We ran SOGGA11 on hexagonal WCoGe (P6₃mc) and found that its conventional cell volume (Z = 2) is 86.45 Å³.